Computed values

revTPSS run on TiNbTaN3 (P-6m2, hexagonal) finished: cell volume V = 124.3 Å³, number of atoms in the cell = 12
r²SCAN+rVV10 run on Pr2O2IBr (P4mm) finished: cell volume V = 141.5 Å³, number of formula units Z = 1
r²SCAN run on CuPt7 (Fm-3m, cubic) finished: cell volume V (32 atoms) = 475.5 Å³, volume per atom = 14.86 Å³
r²SCAN+rVV10 run on InLuRb2F6 (R3, rhombohedral) finished: cell volume V (hexagonal axes, Z = 3) = 584.4 Å³, volume per atom = 19.48 Å³
SCAN run on Al2AsSb (P3m1, trigonal) finished: cell volume V = 104.0 Å³, number of formula units Z = 1, volume per atom = 26.00 Å³
SevenNet-l3i5 (machine-learned potential) run on GaSc2N3 (P-3m1, trigonal) finished: cell volume V = 65.66 Å³, number of atoms in the cell = 6
r²SCAN+rVV10 run on Pu2PCl2 (R-3m, rhombohedral) finished: cell volume V (hexagonal axes, 15 atoms) = 396.6 Å³, volume per atom = 26.44 Å³
GGA-PBEsol run on BaSr2S3 (P-3m1) finished: cell volume V (Z = 1) = 169.6 Å³, volume per atom = 28.26 Å³
r²SCAN+rVV10 run on ReTcCl8 (P2) finished: cell volume V (20 atoms) = 478.6 Å³, volume per atom = 23.93 Å³
GGA-PBEsol run on HgCd4Te5 (I-4m2, tetragonal) finished: cell volume V = 684.6 Å³, number of formula units Z = 2
r²SCAN run on Pd8Ga2S (C2/m) finished: cell volume V = 328.7 Å³, number of atoms in the cell = 22, volume per atom = 14.94 Å³
optB88-vdW run on MoWS4 (Pm, monoclinic) finished: cell volume V = 110.7 Å³, number of formula units Z = 1
LDA run on TeCl3 (Cm, monoclinic) finished: cell volume V (16 atoms) = 431.3 Å³
r²SCAN run on LuScInF7 (Amm2) finished: cell volume V (20 atoms) = 306.4 Å³
r²SCAN+rVV10 run on CuPbI3 (R3m, rhombohedral) finished: cell volume V (hexagonal axes) = 535.3 Å³, number of atoms in the cell = 15
r²SCAN run on Sn4PdRh2 (R-3m, rhombohedral) finished: cell volume V (hexagonal axes, 21 atoms) = 427.4 Å³
r²SCAN run on WV2HfO10 (P4, tetragonal) (remark: doubtful: the cell's symmetry or starting geometry may have kept it from a lower structure) finished: cell volume V (Z = 1) = 187.8 Å³, volume per atom = 13.42 Å³
r²SCAN+U run on VSc3O6 (Ia-3, cubic) finished: cell volume V (80 atoms) = 922.4 Å³, volume per atom = 11.53 Å³
CHGNet 0.3.0 (machine-learned potential) run on diamond (C) finished: cell volume V (8 atoms) = 45.60 Å³
r²SCAN+D3(BJ) run on InCuS2 (Pna2_1, orthorhombic) finished: cell volume V (Z = 4) = 334.0 Å³
r²SCAN+rVV10 run on HfZnN2 (R-3m, rhombohedral) finished: cell volume V (hexagonal axes) = 164.2 Å³, number of formula units Z = 3
MACE-MPA-0 (machine-learned potential) run on TiZrMg4O8 (P-1, triclinic) finished: cell volume V = 178.9 Å³, number of formula units Z = 1
r²SCAN+U run on Th2S3-type Ti2O3 (Pnma) finished: cell volume V (20 atoms) = 184.8 Å³, volume per atom = 9.240 Å³
GGA-PBEsol run on ZnLu2Mg (P4/mmm, tetragonal) finished: cell volume V = 90.31 Å³, number of formula units Z = 1